DFT results

| Crystal | Symmetry | Theory | Interband contribution to ε2 at 3 eV | Interband contribution to ε2 at 5 eV |
|---|---|---|---|---|
| LaCoRuP₂ | I4̄m2, No. 119 | r2SCAN | 9.8 | 9.5 |